{"compound": "TiCoP", "space_group": "Pnma", "system": "(010) surface, 5.3 Å film", "method": "PBEsol+DMFT", "γ [mJ/(mol K²)]": 7.257}
{"compound": "Ni2IrMgC", "space_group": "P4/mmm", "method": "PBEsol+DMFT", "γ [mJ/(mol K²)]": 6.480}